Simulation summary

* NiTa2O6 (P42/mnm): HSEsol Debye temperature 509 K
* indium antimonide: HSE06+D3 Debye temperature 212 K; vs expt.: Debye temperature 203 K
* LaTi₂Al₂₀ (Fd3̄m): HSE06 Debye temperature 583 K